compound	symmetry	system	method	remark	result
Cu2InGaTe4	I-4	electrons	r2SCAN + SOC	The undoped crystal's own electrons and holes change the coefficient by 10 μV/K or more up to 10¹⁸ per cm³ at 900 K, and the second set's often at heavier doping and lower temperature too. Those values hang on the gap, and on giving electrons and holes the same relaxation time. r2SCAN usually makes a gap too narrow. HSE06 gives these bands a gap of 1.00 eV	maximum PF/τ at 300 K 9.1 ×10¹⁰ W/(m K² s); maximum PF/τ at 600 K 31 ×10¹⁰ W/(m K² s); maximum PF/τ at 900 K 55 ×10¹⁰ W/(m K² s)
magnesium zirconium oxide (MgZr2O5)	Cmcm	holes	r2SCAN + SOC	-	maximum PF/τ at 300 K 19 ×10¹⁰ W/(m K² s); maximum PF/τ at 600 K 37 ×10¹⁰ W/(m K² s); maximum PF/τ at 900 K 44 ×10¹⁰ W/(m K² s)
CsSrCl3	P4/mbm	holes	r2SCAN + SOC	-	maximum PF/τ at 300 K 11 ×10¹⁰ W/(m K² s); maximum PF/τ at 600 K 18 ×10¹⁰ W/(m K² s); maximum PF/τ at 900 K 19 ×10¹⁰ W/(m K² s)
Li2 O3 Si1	Cmc21	electrons	HSE06 + SOC	-	maximum PF/τ at 300 K 3.1 ×10¹⁰ W/(m K² s); maximum PF/τ at 600 K 8.6 ×10¹⁰ W/(m K² s); maximum PF/τ at 900 K 16 ×10¹⁰ W/(m K² s)
calcium bismuth vanadium oxide (Ca2BiVO6)	Cmc21	holes	HSE06 + SOC	-	maximum PF/τ at 300 K 9.2 ×10¹⁰ W/(m K² s); maximum PF/τ at 600 K 14 ×10¹⁰ W/(m K² s); maximum PF/τ at 900 K 17 ×10¹⁰ W/(m K² s)
kappa-Al2O3	-	electrons	r2SCAN + SOC	-	maximum PF/τ at 600 K 7.2 ×10¹⁰ W/(m K² s); maximum PF/τ at 900 K 13 ×10¹⁰ W/(m K² s)
cesium gold selenide (CsAu3Se2)	P-3m1	holes	r2SCAN + SOC	-	highest power factor normalised by the relaxation time at 300 K with a Seebeck coefficient of magnitude no less than 100 microvolts per K 6.4 ×10¹⁰ W/(m K² s)
Ag3 P1 Te4	Pmn21	electrons	r2SCAN + SOC	The undoped crystal's own electrons and holes change the coefficient by 10 μV/K or more up to 10¹⁸ per cm³ at 300 K, up to 10¹⁹ at 600 K and up to 10²⁰ at 900 K, and the second set's often at heavier doping and lower temperature too. Those values, of which some even have their sign reversed, hang on the gap, and on giving electrons and holes the same relaxation time. r2SCAN usually makes a gap too narrow. HSE06 gives these bands a gap of 0.52 eV	maximum PF/τ at 600 K 20 ×10¹⁰ W/(m K² s); maximum PF/τ at 900 K 26 ×10¹⁰ W/(m K² s)
Ag2InAlSe4	I-4	holes	r2SCAN + SOC	The undoped crystal's own electrons and holes change the coefficient by 10 μV/K or more up to 10¹⁸ per cm³ at 900 K, and the second set's often at heavier doping and lower temperature too. Those values hang on the gap, and on giving electrons and holes the same relaxation time. r2SCAN usually makes a gap too narrow. HSE06 gives these bands a gap of 1.57 eV	maximum PF/τ at 300 K 15 ×10¹⁰ W/(m K² s); maximum PF/τ at 600 K 34 ×10¹⁰ W/(m K² s); maximum PF/τ at 900 K 45 ×10¹⁰ W/(m K² s)
TeSe3O9	Cc	holes	HSE06 + SOC	The holes are so heavy that they may hop rather than move in bands, which the calculation assumes	maximum PF/τ at 300 K 4.6 ×10¹⁰ W/(m K² s); maximum PF/τ at 600 K 3.3 ×10¹⁰ W/(m K² s); maximum PF/τ at 900 K 3.0 ×10¹⁰ W/(m K² s)
AlB2-type HfB2	-	electrons	HSE06 + SOC	-	maximum PF/τ at 300 K 4.9 ×10¹⁰ W/(m K² s); maximum PF/τ at 600 K 19 ×10¹⁰ W/(m K² s); maximum PF/τ at 900 K 42 ×10¹⁰ W/(m K² s)
barium magnesium hydride (Ba2Mg3H10)	C2/m	electrons	r2SCAN + SOC	-	maximum PF/τ at 300 K 6.1 ×10¹⁰ W/(m K² s); maximum PF/τ at 600 K 13 ×10¹⁰ W/(m K² s); maximum PF/τ at 900 K 19 ×10¹⁰ W/(m K² s)